Crystal & Space group & System & Functional & Energy of the lowest unoccupied surface state below the CBM [eV] & Isotropic part of the surface stress tensor (positive for tension) [N/m] \\
\hline
Ca$_{3}$AlP$_{3}$(001) & Pnma, #62 & top layer half a layer of Ca, then Ca & r2SCAN meta-GGA & 0.24 & -0.7 \\
Ba$_{2}$Re$_{6}$S$_{11}$(10-14) & R-3c, #167 & top layer S, then S, Re and S & r2SCAN meta-GGA & 0.61 & 0.6 \\
C$_{2}$H$_{8}$Br$_{3}$CuNO(001) & P-1, #2 & top layer Br, then H and Cu & r2SCAN+rVV10 & 0.15 & 0.1 \\
Cu$_{2}$BeSiS$_{4}$(001) & I-42m, #121 & top layer half a layer of Cu, then 2 S & r2SCAN meta-GGA & 0.10 & -0.7 \\